{"formula": "MgGe", "sg": "P4/mmm", "xc": "PBEsol", "volume of the conventional unit cell [Å³]": 37.42, "number of atoms in the cell": 2, "volume per atom [Å³]": 18.71}
{"formula": "KNa2Au3SbP", "sg": "#160", "xc": "r²SCAN", "cell volume (hexagonal axes) [Å³]": 599.9, "number of atoms in the cell": 24, "volume per atom [Å³]": 24.99}